Simulation summary

| compound | symmetry | case | method | remark | result | lab value |
|---|---|---|---|---|---|---|
| ScCr2VO6 | R3 | - | r2SCAN+U | - | Pugh's ratio B/G 2.19; speed of sound (longitudinal) 8.55 km s⁻¹; shear wave velocity 4.56 km s⁻¹; mean sound velocity vm 5.09 km s⁻¹; Debye temperature (ΘD) 697 K; minimum phonon thermal conductivity 2.1 W/m-K | - |
| AgAl2SiSr | Imm2, No. 44 | - | PET-OMat-S (machine-learned potential) | - | volume per atom 21 Å³ per atom | - |
| C3N3OTl | C2/c, No. 15 | - | r2SCAN meta-GGA | - | conduction-band effective mass at 15° from the normal to the (001) plane 2.0 m₀; electron mass parallel to the b-axis 4.7 m₀; effective mass mn* for electrons 15° away from the a axis 10 m₀ | - |
| Mg4O5V | I4/m, No. 87 | - | r2SCAN+U | - | main component Vzz of the EFG tensor at Mg -0.35 ×10²¹ V/m²; quadrupole asymmetry parameter for magnesium 0.29; size of the Mg NMR quadrupolar coupling CQ 1.70 MHz; max. NQR freq. (Mg) 0.501 MHz; main component Vzz of the EFG tensor at V -1.02 ×10²¹ V/m²; quadrupole asymmetry parameter for vanadium 0.00 | - |
| Na4Al4Si19 | P-43n | temperature: 300 | Boltzmann equation in PET-MAD, on a structure that the potential relaxed and DFT didn't | - | mean relative phonon linewidth at room temperature (BTE, machine-learning potential) 15.49 % | - |
| RuZr2 | I4/mmm, No. 139 | - | r2SCAN meta-GGA | - | number of electrons outside the atoms per formula unit 0.12 | - |
| Al6Ba2CuPd | R-3m, No. 166 | - | HSE06 hybrid DFT | - | near-Fermi-level density of states (DOS, window half-width ≈ 0.2 eV) 0.232 states/eV per atom | - |
| O9Os2Rb2 | C2/m, No. 12 | - | r2SCAN meta-GGA | the crystal is unstable | energy required to liberate one O2 molecule -0.10 eV per molecule | - |
| LiNdTiO4 | P4/nmm | - | r2SCAN meta-GGA | - | shear modulus 62.8 GPa; Young's modulus of elasticity 163 GPa; Poisson's ratio ν 0.30; calculated density 5.22 g/cm^3; bulk modulus of elasticity 130 GPa; universal anisotropy index (5G_V/GR + KV/KR − 6) 1.6 | - |
| Ag2CdSiTe2Se2 | C2 | interstitial Ni | r2SCAN+rVV10, against HSE06's band edges | - | position of the defect's donor level below E_CBM 0.81 eV; depth of the defect's deepest level from the nearer band edge 0.52 eV | - |
| Ag0.492Pt0.508 | Fm-3m, No. 225 | random mixed crystal | r2SCAN meta-GGA | - | formation energy per atom 0.0 eV atom⁻¹ | - |
| Ag4Si | I-42m | - | DFT-LDA | - | formation energy per atom 0.1 eV atom⁻¹ | - |
| Ag2O5S2Sc2Sr3 | I4/mmm, No. 139 | - | r2SCAN meta-GGA | - | energy above the convex hull 60 meV/atom; E_coh 5.45 eV atom⁻¹; calculated density 5.16 g/cm^3 | - |
| CaMgSe2 | R-3m, No. 166 | Al substituting for Mg (Al_Mg) | r2SCAN with HSE06 band edges | - | number of unpaired electrons per defect of charge +1 0.00; number of unpaired electrons per defect of charge 0 1; number of unpaired electrons per defect of charge -1 0.00 | - |
| Fe5Ni3 | Cmmm, No. 65 | - | r2SCAN meta-GGA | - | maximum local magnetic moment 3.01 μB; net magnetization 2.10 T; magnitude of the spin polarisation P at the Fermi energy 58 %; E(lowest non-FM order) − E(FM) 139 meV per magnetic atom | Fe0.625Ni0.375 (alloy): saturation moment per atom = 1.914 μB (2 K, mean moment, mainly fcc) |
| Cu7O12Sr | Im-3, No. 204 | - | r2SCAN meta-GGA | - | C11 301 GPa; C12 139 GPa; C44 75.9 GPa | - |
| Ba2In2MgSb4 | C2/m, No. 12 | - | r2SCAN+rVV10 | - | avg. Bader vol. (Ba) 28.7 Å^3; avg. Bader vol. (Mg) 8.6 Å^3; avg. Bader vol. (In) 24.3 Å^3; avg. Bader vol. (Sb) 42.4 Å^3 | - |
| IrNi2Sc4Zn | R-3m, No. 166 | uniaxial strain ε = -1.5% along [1-100] | DFT (PBEsol) | - | volume per atom 16 Å³ per atom | - |
| β-Zr2N2S(0001)/trigonal SrZn2P2(0001) heterostructure | - | - | r2SCAN+rVV10 with HSE06 band edges | - | VBO (Zr2N2S relative to SrZn2P2) -1.11 eV; CBO (Zr2N2S relative to SrZn2P2) -1.13 eV | - |
| chalcopyrite CdGeAs2 | I-42d | - | r2SCAN meta-GGA | - | elastic stiffness coefficient c33 81.4 GPa; elastic stiffness coefficient c44 42.4 GPa; elastic stiffness coefficient c66 39.7 GPa | C33 = 86.6 GPa (single crystal), C44 = 42.1 GPa (tetragonal, single crystal, 298 K), C66 = 42.3 GPa (single crystal) |
| Bi7GaO28Si8 | C2, No. 5 | - | r2SCANh | - | computed electronic band gap 3.7 eV | - |
| Y2GaGe2 | C2/m | - | DFT-LDA | - | near-Fermi-level density of states (DOS, window half-width ≈ 0.4 eV) 0.472 states/eV per atom | - |
| NpRb2Te4Y | P2/m, No. 10 | - | r2SCAN+rVV10 | - | hole mass 10° off the a-axis 0.66 m₀; hole effective mass along [010] 1.7 m₀; effective mass of holes at 10° to the ab-plane normal 3.5 m₀ | - |
| CeMn2SnO6 | R3 | - | r2SCAN+U | - | n(Ce 5d) per atom summed over filled states 1.5; mean energy of the filled cerium 5d states measured from the valence band edge -4.13 eV; n(Ce 4f) per atom summed over filled states 0.9; mean energy of the filled cerium 4f states measured from the valence band edge -2.22 eV; n(Mn 3d) per atom summed over filled states 5.2; mean energy of the filled manganese 3d states measured from the valence band edge -2.40 eV | - |